Q: What does HSE06 give for a V_S center in In₂Se₂S (C2/m, No. 12) (remark: further charges may be stable; The perfect crystal gains by a distortion that a defect or a carrier set off in another calculation, so it is probably unstable at 0 K, and these numbers are for the undistorted form)?
A: The transition level above valence band (+2/0) is 1.06 eV and the transition level below conduction band (+2/0) is 0.93 eV.

Q: What does r2SCAN with HSE06 band edges give for a V_C center in 27R-SiC (at (0, 0, 0.25), Wyckoff 3a)?
A: The transition level above valence band (-1/-2) is 2.88 eV and the transition level below conduction band (-1/-2) is 0.04 eV.

Q: What does r2SCAN with HSE06 band edges give for a Mg_Lu center in fergusonite LuTaO₄ (C2/c, No. 15)?
A: The transition level above valence band (0/-1) is 0.81 eV and the transition level below conduction band (0/-1) is 4.91 eV.

Task: estimate the HSE06 result for a Gd_La center in non-crystalline La₂O₃ (⟨…⟩ over sites) (remark: this method failed its lab check; a learned potential made the glass; the carrier often lies away from the defect).
Answer: transition level above valence band (0/-1) 4.03 eV and transition level below conduction band (0/-1) 0.73 eV

Task: estimate the HSE06 result for a N_Zn center in MgZn₂N₂ (P3̄m1, No. 164) (remark: further charges may be stable).
Answer: transition level above valence band (+3/0) 0.51 eV, transition level below conduction band (+3/0) 0.94 eV, transition level above valence band (0/-1) 0.81 eV, transition level below conduction band (0/-1) 0.64 eV, transition level above valence band (-1/-2) 1.38 eV and transition level below conduction band (-1/-2) 0.07 eV

Q: What does DD-RSH-CAM give for S on Zn's site in 6H-ZnS (P63mc) (site 2a at 0 0 0)?
A: The transition level above valence band (-1/-2) is 2.76 eV and the transition level below conduction band (-1/-2) is 1.35 eV.

Task: estimate the HSE06 result for a N_O center in beta-BaHf(PO₄)₂ (Wyck. 6i, x/a = 0.18, y/b = 0.82, z/c = 0.33) (remark: The perfect crystal gains by a distortion that a defect or a carrier set off in another calculation, so it is probably unstable at 0 K, and these numbers are for the undistorted form).
Answer: transition level above valence band (+1/0) 1.38 eV, transition level below conduction band (+1/0) 4.88 eV, transition level above valence band (0/-1) 2.44 eV and transition level below conduction band (0/-1) 3.82 eV

Q: What does HSE06 give for Ca on Ga's site next to a vacancy of Ga in β-Ga2O3 (C2/m) (remark: Ca_Ga–v_Ga(0) can rearrange into a lower defect; Ca_Ga–v_Ga can rearrange into a lower defect)?
A: The transition level above valence band (0/-1) is 1.67 eV and the transition level below conduction band (0/-1) is 2.52 eV.

Q: What does HSE06 give for a Ga_Ge center in alpha-cristobalite GeO₂ (P4₁2₁2, No. 92)?
A: The transition level above valence band (0/-1) is 1.60 eV and the transition level below conduction band (0/-1) is 3.85 eV.

Task: estimate the r2SCAN+rVV10 with HSE06 band edges result for a Znᵢ center in ZnTe (P6₃mc, No. 186) (remark: further charges may be stable).
Answer: transition level above valence band (+2/+1) 0.84 eV, transition level below conduction band (+2/+1) 1.48 eV, transition level above valence band (+1/0) 1.02 eV and transition level below conduction band (+1/0) 1.31 eV

Q: What does r2SCAN+rVV10 with HSE06 band edges give for a Pr_Hg center in HgCdTe₂ (P4̄m2, No. 115) (remark: 4f levels left out)?
A: The transition level above valence band (+1/0) is 0.72 eV and the transition level below conduction band (+1/0) is 0.00 eV.

Q: What does r2SCAN give for a Ga_Si center in non-crystalline HfSiO₄ (⟨…⟩ over sites) (remark: the same calculation in HSE06 failed its lab check; a learned potential made the glass)?
A: The transition level above valence band (0/-1) is 0.36 eV, the transition level above valence band (-1/-2) is 4.53 eV, the transition level above valence band (-2/-3) is 3.64 eV and the transition level above valence band (-1/-3) is 4.09 eV.